Calculated properties

Formula, Space group, Method, Remark, Result
F6K3Np, "P21/c, no. 14", r2SCAN shifted to the HSE06 gap, -, calculated onset above band gap 1.98 eV; onset of direct absorption at 10 per μm 4.85 eV; direct absorption at 589 nm 0.00 per μm; efficiency of an ideal solar cell 0.5 μm thick by direct absorption 1.1 %
BrP7Sr2, "P21/m, no. 11", r2SCAN shifted to the HSE06 gap, -, calculated onset above band gap 0.46 eV; onset of direct absorption at 10 per μm 2.89 eV; direct absorption at 589 nm 0.00 per μm; efficiency of an ideal solar cell 0.5 μm thick by direct absorption 8.4 %
Cl6Na2V, "P21/c, no. 14", r2SCAN+U shifted to the HSE06 gap, -, calculated onset above band gap 0.05 eV; onset of direct absorption at 10 per μm 3.03 eV; direct absorption at 589 nm 0.00 per μm; efficiency of an ideal solar cell 0.5 μm thick by direct absorption 11.1 %
CeK2N4U, "P2/m, no. 10", r2SCAN shifted to the HSE06 gap + SOC, -, calculated onset above band gap 0.44 eV; onset of direct absorption at 10 per μm 3.25 eV; direct absorption at 589 nm 0.00 per μm; efficiency of an ideal solar cell 0.5 μm thick by direct absorption 5.7 %
Pb3IrO7, Cmcm, r2SCAN shifted to the HSE06 gap, -, calculated onset above band gap 0.04 eV; onset of direct absorption at 10 per μm 1.00 eV; direct absorption at 589 nm 44 per μm; efficiency of an ideal solar cell 0.5 μm thick by direct absorption 23.1 %
Cs2Na2NpTe4, "C2/m, no. 12", r2SCAN+rVV10 shifted to the HSE06 gap, -, calculated onset above band gap 0.09 eV
Br6Cu2Te, "R-3, no. 148", r2SCAN+rVV10 shifted to the HSE06 gap, -, calculated onset above band gap 0.16 eV; onset of direct absorption at 10 per μm 2.51 eV; direct absorption at 589 nm 0.00 per μm; efficiency of an ideal solar cell 0.5 μm thick by direct absorption 13.3 %
BiSe2, C2/m, r2SCAN shifted to the HSE06 gap + SOC, -, calculated onset above band gap 0.13 eV; onset of direct absorption at 10 per μm 1.69 eV; direct absorption at 589 nm 22 per μm; efficiency of an ideal solar cell 0.5 μm thick by direct absorption 14.8 %
NbPoRb3Se3, "R3m, no. 160", r2SCAN+rVV10 shifted to the HSE06 gap, -, calculated onset above band gap 0.00 eV; onset of direct absorption at 10 per μm 2.62 eV; direct absorption at 589 nm 0.00 per μm; efficiency of an ideal solar cell 0.5 μm thick by direct absorption 13.5 %
Br8InSn2Y, "P2/m, no. 10", r2SCAN+rVV10 shifted to the HSE06 gap, -, calculated onset above band gap 0.51 eV; onset of direct absorption at 10 per μm 3.48 eV; direct absorption at 589 nm 0.00 per μm; efficiency of an ideal solar cell 0.5 μm thick by direct absorption 4.5 %
CaPdO3, Cmcm, r2SCAN shifted to the HSE06 gap, -, calculated onset above band gap 0.29 eV; onset of direct absorption at 10 per μm 3.05 eV; direct absorption at 589 nm 0.00 per μm; efficiency of an ideal solar cell 0.5 μm thick by direct absorption 6.9 %
ordered CdTe0.5Se0.5, "R3m, no. 160", r2SCAN+rVV10 shifted to the HSE06 gap, -, calculated onset above band gap 0.08 eV; onset of direct absorption at 10 per μm 2.99 eV; direct absorption at 589 nm 4.4 per μm; efficiency of an ideal solar cell 0.5 μm thick by direct absorption 28.6 %
Ba3LiO9Pu2, "Cm, no. 8", r2SCAN shifted to the HSE06 gap, -, calculated onset above band gap 0.26 eV; onset of direct absorption at 10 per μm 4.34 eV; direct absorption at 589 nm 0.00 per μm; efficiency of an ideal solar cell 0.5 μm thick by direct absorption 5.7 %
Al2Ba3InO8, "C2/m, no. 12", r2SCAN shifted to the HSE06 gap, -, calculated onset above band gap 0.14 eV; onset of direct absorption at 10 per μm 2.53 eV; direct absorption at 589 nm 0.00 per μm; efficiency of an ideal solar cell 0.5 μm thick by direct absorption 12.8 %
C14H12BF2NO2, "Cc, no. 9", r2SCAN+rVV10 shifted to the HSE06 gap, -, calculated onset above band gap 0.01 eV; onset of direct absorption at 10 per μm 2.98 eV; direct absorption at 589 nm 0.00 per μm; efficiency of an ideal solar cell 0.5 μm thick by direct absorption 4.1 %
BiCsSe2, "R3m, no. 160", r2SCAN+rVV10 shifted to the HSE06 gap, -, calculated onset above band gap 0.62 eV; onset of direct absorption at 10 per μm 2.51 eV; direct absorption at 589 nm 0.42 per μm; efficiency of an ideal solar cell 0.5 μm thick by direct absorption 13.7 %
CuPaS4Sr, "P21/m, no. 11", r2SCAN shifted to the HSE06 gap, -, calculated onset above band gap 0.08 eV; onset of direct absorption at 10 per μm 1.59 eV; direct absorption at 589 nm 26 per μm; efficiency of an ideal solar cell 0.5 μm thick by direct absorption 31.0 %
AcN3W, "R3c, no. 161", r2SCAN shifted to the HSE06 gap, -, calculated onset above band gap 0.78 eV; onset of direct absorption at 10 per μm 2.84 eV; direct absorption at 589 nm 0.20 per μm; efficiency of an ideal solar cell 0.5 μm thick by direct absorption 11.6 %
Ag2CdCl8Tl, "P2/m, no. 10", r2SCAN+rVV10 shifted to the HSE06 gap, -, calculated onset above band gap 0.01 eV; onset of direct absorption at 10 per μm 0.61 eV; direct absorption at 589 nm 15 per μm; efficiency of an ideal solar cell 0.5 μm thick by direct absorption 14.3 %
Bi2Cs2HgK2, "R-3m, no. 166", r2SCAN+rVV10 shifted to the HSE06 gap, -, calculated onset above band gap 0.71 eV; onset of direct absorption at 10 per μm 2.03 eV; efficiency of an ideal solar cell 0.5 μm thick by direct absorption 16.6 %
Ba2Ag8Se7, Pmn21, r2SCAN shifted to the HSE06 gap, -, calculated onset above band gap 0.36 eV; onset of direct absorption at 10 per μm 2.07 eV; direct absorption at 589 nm 12 per μm; efficiency of an ideal solar cell 0.5 μm thick by direct absorption 21.7 %
Ag3O8P2, "P1, no. 1", r2SCAN shifted to the HSE06 gap, -, calculated onset above band gap 0.17 eV; onset of direct absorption at 10 per μm 1.60 eV; direct absorption at 589 nm 61 per μm; efficiency of an ideal solar cell 0.5 μm thick by direct absorption 26.7 %
AuK2Se6U2, "C2/m, no. 12", r2SCAN+rVV10 shifted to the HSE06 gap, -, calculated onset above band gap 0.07 eV; onset of direct absorption at 10 per μm 0.92 eV; direct absorption at 589 nm 10 per μm; efficiency of an ideal solar cell 0.5 μm thick by direct absorption 26.5 %
BaNdSn2S6, Pmc21, r2SCAN shifted to the HSE06 gap, 4f levels left out, calculated onset above band gap 0.73 eV; onset of direct absorption at 10 per μm 2.95 eV; direct absorption at 589 nm 3.2 per μm; efficiency of an ideal solar cell 0.5 μm thick by direct absorption 16.9 %